ZrTi2Pd5 [P4mm] | PET-OMAD-S (machine-learned potential) | volume of the unit cell (Z = 1): 125.9 Å³ | volume per atom: 15.74 Å³